PtTeSe/HfS2 bilayer
functional: r2SCAN+rVV10
E_b: 14.33 meV/Å^2
d_int: 3.342 Å
interface dipole barrier: -0.006 eV

Nb8Zn (space group I4/mmm)
functional: DFT (r2SCAN)
remark: metallic, and in good metals electrons carry most of the heat
Pugh's ratio B/G: 7.23
speed of sound (longitudinal): 4.87 km/s
transverse elastic wave velocity v_t: 1.66 km/s
Debye sound velocity v_D: 1.89 km/s
Debye temp.: 216 K
amorphous limit of the lattice thermal conductivity: 0.67 W/m·K

Sr2Cr2F10·H2O (space group Cmce)
functional: hybrid DFT (HSE06)
computed E_g (direct): 5.23 eV

C3H6N8O (space group P21/c)
functional: HSE06+D3(BJ)
computed E_gap: 4.41 eV